Compound; Symmetry; Method; Result
AsBaLi; P-6m2; DFT-PBEsol; "volume of the unit cell 78.77 Å³; number of atoms in the cell 3; volume per atom 26.26 Å³"
In7PrSe20; Cm; r2SCAN+rVV10; "volume of the unit cell 1554 Å³; number of atoms in the cell 56"
InNa5O4; C2/m; MACE-MPA-0 (machine-learned potential); "volume of the unit cell 324.0 Å³; number of atoms in the cell 20; volume per atom 16.20 Å³"
BaS2O7; C2; DFT-r2SCAN; volume of the unit cell (Z = 2) 315.0 Å³
Ni2Si2YZr; P63/mmc; DFT-r2SCAN; "volume of the unit cell 198.1 Å³; number of formula units Z 2; volume per atom 16.51 Å³"
LiAsSe2; P4/mmm; DFT-PBEsol; "volume of the unit cell 76.77 Å³; number of formula units Z 1"
Ba6S5Te; C2/m; AM05; volume of the unit cell (24 atoms) 812.5 Å³
Ag3Nb2Pd5Pt2; Cm; DFT-HSE06; "volume of the unit cell 379.1 Å³; number of formula units Z 2"